First-principles data

LiScO2 [I41/amd], O vacancy
functional: r2SCAN with HSE06 band edges
remark: further charges may be stable
PL band width W(300 K) for hole capture by the +1 state: 0.70 eV

polar orthorhombic hafnium dioxide [Pca2<sub>1</sub>, #29], substitutional Si on the O site, Wyckoff site 4a, x = 0.13, y = 0.43, z = 0.36
functional: r2SCAN with HSE06 band edges
remark: further charges may be stable
full width at half maximum of the emission band at room temperature for electron capture at charge +3: 0.63 eV